DFT (r2SCAN) run on IrRhMg4Ge2 (P-6m2) finished: intraband plasma frequency = 5.08 eV, rms band velocity at the Fermi level = 8.34 ×10⁵ m/s, ρ_0 × λ = 17.2 ×10⁻¹⁶ Ω m², lowest free-carrier plasma energy = 1.39 eV, highest plasma frequency ω_p in any direction = 6.15 eV, product of resistivity and electron mean free path along the most favourable axis = 12.1 ×10⁻¹⁶ Ω m²